Computed values

DFT-LDA predicts that ZnCdHgSe3 (P3m1) has a volume of the unit cell of 152.6 Å³ and a number of formula units Z of 1.